C15 LaRh2 | rVV10 | conventional cell volume 470.2 Å³ | number of atoms in the cell 24